DFT results

crystal, space group, functional, remark, result
CaTa₂Ni₄, I4/mmm, r²SCAN, -, theoretical density 9.90 g/cm3; energy above the convex hull of competing phases 76 meV atom⁻¹; cohesive energy 5.43 eV/atom; electronic density of states at the Fermi level N(EF) 0.44 per eV per atom
Ag2GaAlTe4, I-4, r²SCAN, -, theoretical density 5.56 g/cm3; energy above the convex hull of competing phases 1 meV atom⁻¹; cohesive energy 3.04 eV/atom
melt-quenched amorphous (ZrO₂)₀.₅₃₄(SiO₂)₀.₃₃(Y₂O₃)₀.₁₃₆, -, r2SCAN+rVV10, a learned potential made the glass, mass per unit volume 4.54 g/cm3
(NO)(CO2)(BF4), P-1, r2SCAN+rVV10, -, theoretical density 2.11 g/cm3; energy above the convex hull of competing phases 26 meV atom⁻¹; cohesive energy 4.89 eV/atom
AuSn₄As₃, R3m, r2SCAN+rVV10, -, theoretical density 6.16 g/cm3
GaTiO₃, Pbam, r2SCAN+U, -, theoretical density 5.11 g/cm3; energy above the convex hull of competing phases 57 meV atom⁻¹
BaCuVO₃(PO₄), Pnma, r2SCAN+U, -, theoretical density 4.44 g/cm3; energy above the convex hull of competing phases 24 meV atom⁻¹
LaV₃O₆, C2/m, r2SCAN+U, -, theoretical density 4.99 g/cm3; energy above the convex hull of competing phases 60 meV atom⁻¹
KAu₆Sb₂, P4/mmm, r²SCAN, -, theoretical density 11.56 g/cm3; energy above the convex hull of competing phases 46 meV atom⁻¹; cohesive energy 3.09 eV/atom; electronic density of states at the Fermi level N(EF) 0.26 per eV per atom
LaGa₂, Fd3̄m, r²SCAN, -, theoretical density 7.118 g/cm3; nearest-neighbor distance averaged over all atoms 3.006 Å; lattice constant a 8.039 Å; average distance from the Ga site to its 6 nearest neighbors 2.842 Å
amorphous Ta80Hf20 oxide, -, r2SCAN+rVV10, a learned potential made the glass, density (d) 7.858 g/cm3; Young's modulus 99.331 GPa; average coordination number of the cations 5.733; mean bond distance 1.987 Å; formation energy -3.139 eV/atom
melt-quenched amorphous (Nb₂O₅)₀.₄₂₉(HfO₂)₀.₄₇₁(TeO₂)₀.₁, -, r2SCAN+rVV10, a learned potential made the glass, mass per unit volume 5.91 g/cm3